First-principles data

[r2SCAN meta-GGA] monoclinic scandium osmium chloride Sc₄OsCl₄ (No. 15): electrons per atom (filled shells, Sc 3d) = 1.7, band centre from the valence band top (filled shells, Sc 3d) = -2.24 eV, electrons per atom (filled shells, Os 5d) = 7.0, band centre from the valence band top (filled shells, Os 5d) = -2.40 eV, electrons per atom (filled shells, Cl 3p) = 5.5, band centre from the valence band top (filled shells, Cl 3p) = -6.06 eV
[r2SCAN+rVV10] tetragonal sodium lithium silver iodide NaLiAg₂I₄ (No. 82): electrons per atom (filled shells, Ag 4d) = 10, band centre from the valence band top (filled shells, Ag 4d) = -2.52 eV, electrons per atom (filled shells, I 5p) = 5.6, band centre from the valence band top (filled shells, I 5p) = -1.82 eV
[r2SCAN+rVV10] CaPO3F·2H2O (P-1): electrons per atom (filled shells, F 2p) = 5.5, band centre from the valence band top (filled shells, F 2p) = -4.97 eV
[r2SCAN meta-GGA] Fe7Co2 (P-3m1): electrons per atom (filled shells, Fe 3d) = 6.8, band centre from the Fermi level (filled shells, Fe 3d) = -2.45 eV, electrons per atom (filled shells, Co 3d) = 7.8, band centre from the Fermi level (filled shells, Co 3d) = -2.58 eV
[r2SCAN meta-GGA] TiPdZn2 (F-43m): electrons per atom (filled shells, Ti 3d) = 3.2, band centre from the Fermi level (filled shells, Ti 3d) = -1.67 eV, electrons per atom (filled shells, Pd 4d) = 9.3, band centre from the Fermi level (filled shells, Pd 4d) = -3.66 eV, electrons per atom (filled shells, Zn 3d) = 10, band centre from the Fermi level (filled shells, Zn 3d) = -7.43 eV
[r2SCAN meta-GGA] rhombohedral magnesium zirconium nitride MgZrN₂ (No. 166): electrons per atom (filled shells, Zr 4d) = 2.1, band centre from the valence band top (filled shells, Zr 4d) = -3.08 eV, electrons per atom (filled shells, N 2p) = 4.5, band centre from the valence band top (filled shells, N 2p) = -2.31 eV
[r2SCAN+rVV10] (NH4)4(UO2)2(C2O4)3(SCN)2·2H2O (P-1): electrons per atom (filled shells, U 6d) = 1.7, band centre from the valence band top (filled shells, U 6d) = -4.24 eV, electrons per atom (filled shells, U 5f) = 2.6, band centre from the valence band top (filled shells, U 5f) = -2.27 eV, electrons per atom (filled shells, C 2p) = 1.9, band centre from the valence band top (filled shells, C 2p) = -5.72 eV
[r2SCAN meta-GGA] triclinic Nb₂P₄O₁₅ (No. 2): electrons per atom (filled shells, Nb 4d) = 2.6, band centre from the valence band top (filled shells, Nb 4d) = -3.12 eV, electrons per atom (filled shells, P 3p) = 1.1, band centre from the valence band top (filled shells, P 3p) = -5.66 eV, electrons per atom (filled shells, O 2p) = 4.9, band centre from the valence band top (filled shells, O 2p) = -2.68 eV